compound, space group, method, result, experiment
monoclinic BiKP2Se6, "P21, no. 4", r²SCAN+rVV10 and r²SCAN, Raman shift Δν̃ of the most intense peak 219 cm-1; Raman peak area percent (strongest line) 20; scattering efficiency of the most intense Raman band 4800 ×10⁻⁹ per cm per sr; spectrally integrated Raman efficiency (all bands) 24000 ×10⁻⁹ per cm per sr; average electronic contribution to the dielectric constant 7.42, -
MoO3-II, P21/m, r²SCAN+rVV10 and r²SCAN, Raman shift Δν̃ of the most intense peak 785 cm-1; Raman peak area percent (strongest line) 49; scattering efficiency of the most intense Raman band 4100 ×10⁻⁹ per cm per sr; spectrally integrated Raman efficiency (all bands) 8400 ×10⁻⁹ per cm per sr; average electronic contribution to the dielectric constant 5.07, MoO3 (Pnma): electronic permittivity = 5.7
rhombohedral cadmium carbodiimide (CdCN2), "R-3m, no. 166", r2SCAN, Raman shift Δν̃ of the most intense peak 214 cm-1; Raman peak area percent (strongest line) 68; scattering efficiency of the most intense Raman band 770 ×10⁻⁹ per cm per sr; spectrally integrated Raman efficiency (all bands) 1100 ×10⁻⁹ per cm per sr; average electronic contribution to the dielectric constant 4.14, -
tetragonal BeZnTe2, "I-42d, no. 122", r²SCAN+rVV10 and r²SCAN, Raman shift Δν̃ of the most intense peak 96 cm-1; Raman peak area percent (strongest line) 32; scattering efficiency of the most intense Raman band 490 ×10⁻⁹ per cm per sr; spectrally integrated Raman efficiency (all bands) 1500 ×10⁻⁹ per cm per sr; average electronic contribution to the dielectric constant 7.39, -
tetragonal AlInMgS4, "I-4, no. 82", r2SCAN, Raman shift Δν̃ of the most intense peak 200 cm-1; Raman peak area percent (strongest line) 45; scattering efficiency of the most intense Raman band 640 ×10⁻⁹ per cm per sr; spectrally integrated Raman efficiency (all bands) 1400 ×10⁻⁹ per cm per sr; average electronic contribution to the dielectric constant 4.47, -
monoclinic CsNa2Be6B5O15, "C2, no. 5", r2SCAN, Raman shift Δν̃ of the most intense peak 992 cm-1; Raman peak area percent (strongest line) 32; scattering efficiency of the most intense Raman band 8.6 ×10⁻⁹ per cm per sr; spectrally integrated Raman efficiency (all bands) 27 ×10⁻⁹ per cm per sr; average electronic contribution to the dielectric constant 2.41, -
hexagonal barium hexagallate (BaGa12O19), "P63mc, no. 186", r2SCAN, Raman shift Δν̃ of the most intense peak 659 cm-1; Raman peak area percent (strongest line) 14; scattering efficiency of the most intense Raman band 25 ×10⁻⁹ per cm per sr; spectrally integrated Raman efficiency (all bands) 180 ×10⁻⁹ per cm per sr; average electronic contribution to the dielectric constant 3.94, -
Heusler FeCo2Ge, "Fm-3m, no. 225", r2SCAN, Raman shift Δν̃ of the most intense peak 249 cm-1, -
hexagonal molybdenum dinitride (MoN2), "P-6m2, no. 187", r2SCAN, Raman shift Δν̃ of the most intense peak 1085 cm-1; Raman peak area percent (strongest line) 86; scattering efficiency of the most intense Raman band 18000 ×10⁻⁹ per cm per sr; spectrally integrated Raman efficiency (all bands) 21000 ×10⁻⁹ per cm per sr; average electronic contribution to the dielectric constant 14.88, -
BaZn(BO3)F, P-6, r2SCAN, Raman shift Δν̃ of the most intense peak 210 cm-1; Raman peak area percent (strongest line) 42; scattering efficiency of the most intense Raman band 39 ×10⁻⁹ per cm per sr; spectrally integrated Raman efficiency (all bands) 95 ×10⁻⁹ per cm per sr; average electronic contribution to the dielectric constant 2.90, -
BaLa2Se4, I-42d, r²SCAN+rVV10 and r²SCAN, Raman shift Δν̃ of the most intense peak 112 cm-1; Raman peak area percent (strongest line) 37; scattering efficiency of the most intense Raman band 630 ×10⁻⁹ per cm per sr; spectrally integrated Raman efficiency (all bands) 1700 ×10⁻⁹ per cm per sr; average electronic contribution to the dielectric constant 7.45, -
cubic trihafnium tetranitride, -, r2SCAN, Raman shift Δν̃ of the most intense peak 327 cm-1; Raman peak area percent (strongest line) 60; scattering efficiency of the most intense Raman band 2400 ×10⁻⁹ per cm per sr; spectrally integrated Raman efficiency (all bands) 3900 ×10⁻⁹ per cm per sr; average electronic contribution to the dielectric constant 10.08, -
Al2SiS, I-42d, r2SCAN, Raman shift Δν̃ of the most intense peak 325 cm-1; Raman peak area percent (strongest line) 71; scattering efficiency of the most intense Raman band 5100 ×10⁻⁹ per cm per sr; spectrally integrated Raman efficiency (all bands) 7100 ×10⁻⁹ per cm per sr; average electronic contribution to the dielectric constant 8.70, -
monoclinic Bi7O5F11, "C2, no. 5", r2SCAN, Raman shift Δν̃ of the most intense peak 155 cm-1; Raman peak area percent (strongest line) 16; scattering efficiency of the most intense Raman band 120 ×10⁻⁹ per cm per sr; spectrally integrated Raman efficiency (all bands) 800 ×10⁻⁹ per cm per sr; average electronic contribution to the dielectric constant 3.95, -
BaTeF6, Fdd2, r2SCAN, Raman shift Δν̃ of the most intense peak 593 cm-1; Raman peak area percent (strongest line) 20; scattering efficiency of the most intense Raman band 42 ×10⁻⁹ per cm per sr; spectrally integrated Raman efficiency (all bands) 210 ×10⁻⁹ per cm per sr; average electronic contribution to the dielectric constant 2.44, -
hexagonal YGaO3, P63cm, r2SCAN, Raman shift Δν̃ of the most intense peak 663 cm-1; Raman peak area percent (strongest line) 22; scattering efficiency of the most intense Raman band 36 ×10⁻⁹ per cm per sr; spectrally integrated Raman efficiency (all bands) 160 ×10⁻⁹ per cm per sr; average electronic contribution to the dielectric constant 3.90, -
rhombohedral BiSrO3, "R3, no. 146", r2SCAN, Raman shift Δν̃ of the most intense peak 576 cm-1; Raman peak area percent (strongest line) 42; scattering efficiency of the most intense Raman band 1300 ×10⁻⁹ per cm per sr; spectrally integrated Raman efficiency (all bands) 3100 ×10⁻⁹ per cm per sr; average electronic contribution to the dielectric constant 4.58, -
orthorhombic MoMg2CaN4, "Pmn21, no. 31", r2SCAN, Raman shift Δν̃ of the most intense peak 883 cm-1; Raman peak area percent (strongest line) 39; scattering efficiency of the most intense Raman band 350 ×10⁻⁹ per cm per sr; spectrally integrated Raman efficiency (all bands) 890 ×10⁻⁹ per cm per sr; average electronic contribution to the dielectric constant 4.93, -
tetragonal AlMg2AgS4, "I-42m, no. 121", r2SCAN, Raman shift Δν̃ of the most intense peak 253 cm-1; Raman peak area percent (strongest line) 25; scattering efficiency of the most intense Raman band 97 ×10⁻⁹ per cm per sr; spectrally integrated Raman efficiency (all bands) 380 ×10⁻⁹ per cm per sr; average electronic contribution to the dielectric constant 4.44, -
monoclinic Ga2Ag2TeS3, "C2, no. 5", r2SCAN, Raman shift Δν̃ of the most intense peak 285 cm-1; Raman peak area percent (strongest line) 27; scattering efficiency of the most intense Raman band 1700 ×10⁻⁹ per cm per sr; spectrally integrated Raman efficiency (all bands) 6400 ×10⁻⁹ per cm per sr; average electronic contribution to the dielectric constant 7.09, -
YbClF, P4/nmm, r2SCAN, Raman shift Δν̃ of the most intense peak 122 cm-1; Raman peak area percent (strongest line) 71; scattering efficiency of the most intense Raman band 400 ×10⁻⁹ per cm per sr; spectrally integrated Raman efficiency (all bands) 570 ×10⁻⁹ per cm per sr; average electronic contribution to the dielectric constant 3.84, -
hexagonal Ba7Cl2F12, "P-6, no. 174", r2SCAN, Raman shift Δν̃ of the most intense peak 252 cm-1; Raman peak area percent (strongest line) 18; scattering efficiency of the most intense Raman band 11 ×10⁻⁹ per cm per sr; spectrally integrated Raman efficiency (all bands) 62 ×10⁻⁹ per cm per sr; average electronic contribution to the dielectric constant 2.57, -
orthorhombic LaCN2F, "Cmcm, no. 63", r2SCAN, Raman shift Δν̃ of the most intense peak 306 cm-1; Raman peak area percent (strongest line) 22; scattering efficiency of the most intense Raman band 240 ×10⁻⁹ per cm per sr; spectrally integrated Raman efficiency (all bands) 1100 ×10⁻⁹ per cm per sr; average electronic contribution to the dielectric constant 4.04, -
MgCdTe2, Pmc21, r²SCAN+rVV10 and r²SCAN, Raman shift Δν̃ of the most intense peak 60 cm-1; Raman peak area percent (strongest line) 55; scattering efficiency of the most intense Raman band 250 ×10⁻⁹ per cm per sr; spectrally integrated Raman efficiency (all bands) 450 ×10⁻⁹ per cm per sr; average electronic contribution to the dielectric constant 5.97, -